Compound; Space group; Functional; Remark; Result
CrNb2AlC3; R3m, rhombohedral; PET-OMat-S (machine-learned potential); -; "unit cell volume (hexagonal axes, 21 atoms) 237.2 Å³; volume per atom 11.30 Å³"
InGa2N3; Cm, monoclinic; PBEsol; -; "volume of the conventional unit cell 304.3 Å³; number of formula units Z 4; volume per atom 12.68 Å³"
HfSi3C4; P3m1, trigonal; MACE-MPA-0 (machine-learned potential); -; "unit cell volume 95.97 Å³; number of atoms in the cell 8"
Cd2SnS2Te; P3m1, trigonal; r2SCAN; -; "volume of the conventional unit cell (Z = 1) 145.2 Å³; volume per atom 24.20 Å³"
ZrTaCo; Fmmm, orthorhombic; EAM (force field); -; volume of the conventional unit cell (Z = 8) 405.9 Å³
KNaTiO3; C2/c, monoclinic; r2SCAN; -; unit-cell volume (24 atoms) 341.8 Å³
Sr3ZrSn12O16; P1, triclinic; r2SCAN; -; "unit-cell volume 602.9 Å³; number of formula units Z 1"
CdMgTe2; P3m1; PBEsol; -; "unit-cell volume 135.3 Å³; number of atoms in the cell 4"
BaEr2CuO5; Pnma, orthorhombic; r²SCAN+D4; -; "unit-cell volume 475.6 Å³; number of formula units Z 4; volume per atom 13.21 Å³"
NaBrF; I4/mmm, tetragonal; HSE06; -; unit cell volume (Z = 4) 238.7 Å³
YIn3N4; P3m1, trigonal; r2SCAN; -; unit cell volume (8 atoms) 124.2 Å³
WMo; P2/m; EAM (force field); -; "unit cell volume 94.79 Å³; number of formula units Z 3"
NiFe3V2(PO4)6; P1; r²SCAN+U; -; unit cell volume (36 atoms) 421.6 Å³
Pb5SnS3Se3; Cm; PBEsol; -; volume of the unit cell (Z = 2) 637.5 Å³
B3N2P; I-4m2, tetragonal; MACE-MPA-0+D3(BJ) (machine-learned potential); doubtful: it relaxed to a cell whose proportions differ from the given one's by over 8%; "unit cell volume 89.44 Å³; number of formula units Z 2"
HfPdFeGa; F-43m, cubic; r2SCAN; not the ground state; "unit-cell volume 242.7 Å³; number of atoms in the cell 16; volume per atom 15.17 Å³"
PuOF; P4/nmm, tetragonal; PET-OMat-S (machine-learned potential); -; cell volume V (6 atoms) 90.22 Å³
PdIn4; P4/nbm, tetragonal; LDA; -; "unit cell volume 224.3 Å³; number of atoms in the cell 10"
TlCuThTe3; Pnma; HSE06; -; cell volume V (24 atoms) 727.7 Å³
SrPb4Se5; Immm, orthorhombic; MACE-MPA-0 (machine-learned potential); -; "unit cell volume 609.2 Å³; number of atoms in the cell 20; volume per atom 30.46 Å³"
Bi3SbGa2Te9; Cm, monoclinic; rVV10; -; unit cell volume (Z = 2) 1036 Å³
CsAc2PtO5; P4/mbm, tetragonal; r2SCAN; -; "unit cell volume 317.5 Å³; number of atoms in the cell 18; volume per atom 17.64 Å³"
Ge4SnSiN8; R3m; rVV10; -; "unit-cell volume (hexagonal axes) 456.5 Å³; number of atoms in the cell 42"
LuNiSi; Pnma; PBE; -; cell volume V (Z = 4) 194.8 Å³
hcp Tc; P63/mmc, hexagonal; MACE-MPA-0 (machine-learned potential); -; conventional cell volume (2 atoms) 29.34 Å³
rock-salt RbCl; Fm-3m, cubic; PET-OMAD-S (machine-learned potential); -; "volume of the unit cell 280.1 Å³; number of atoms in the cell 8"
cubic GeSe; -; LDA; -; "conventional cell volume (Z = 4) 167.2 Å³; volume per atom 20.90 Å³"
Lu2O2Se; P63/mmc, hexagonal; r²SCAN+rVV10; -; unit-cell volume (20 atoms) 320.6 Å³
Lu2NBi; P4/nmm, tetragonal; HSE06; -; unit-cell volume (Z = 2) 176.2 Å³
Hf3Zr3PtCu; R3, rhombohedral; r²SCAN+rVV10; -; unit-cell volume (hexagonal axes, 24 atoms) 469.4 Å³
AgCoPdO4; Imma, orthorhombic; r²SCAN+U; -; cell volume (Z = 4) 314.7 Å³
Li6BiSbO8; P2, monoclinic; PBE; -; "volume of the unit cell 168.4 Å³; number of atoms in the cell 16"